DFT results

compound & symmetry & theory & remark & result \\
\hline
β-tin Si & I4_1/amd & PET-OMat-S (machine-learned potential) & - & volume of the unit cell (4 atoms) 61.22 Å³; volume per atom 15.30 Å³ \\
ordered WTe0.25S1.75 & R3m & GFN1-xTB (tight binding) & doubtful: it relaxed to a cell whose proportions differ from the given one's by over 8% & volume of the unit cell (hexagonal axes) 629.2 Å³; number of atoms in the cell 36 \\
rubidium lithium iodide Rb4LiI5 & R-3m & MACE-MPA-0 (machine-learned potential) & - & cell volume (hexagonal axes) 1381 Å³; number of formula units Z 3 \\
Zr4Y2C3N3 & P3m1 & r²SCAN & - & unit cell volume 161.2 Å³; number of atoms in the cell 12 \\
barium copper silicide Ba2Cu5Si2 & C2/m & r²SCAN & - & conventional cell volume (Z = 2) 398.9 Å³ \\
tetragonal GeO2 & - & GGA-PBEsol & - & unit cell volume 56.55 Å³; number of formula units Z 2 \\
Zr8Si3Ge & P422 & r²SCAN+rVV10 & - & unit-cell volume (12 atoms) 233.0 Å³; volume per atom 19.42 Å³ \\
LaAgIn5 intermetallic & P4/mmm & TM & - & unit cell volume 174.3 Å³; number of formula units Z 1 \\
barium tin fluoride BaSnF6 & R-3m & r²SCAN & - & conventional cell volume (hexagonal axes, Z = 3) 363.1 Å³ \\
PtFe intermetallic & Pm-3m & MACE-MPA-0 (machine-learned potential) & not the ground state & unit cell volume (Z = 1) 28.98 Å³ \\
zirconium tin oxide Zr5Sn3O & P6_3/mcm & PET-OMAD-S (machine-learned potential) & - & volume of the conventional unit cell (Z = 2) 345.5 Å³ \\
lithium cobalt fluoride Li3CoF5 & P2_1 & HSE & - & unit-cell volume (Z = 4) 340.2 Å³; volume per atom 9.450 Å³ \\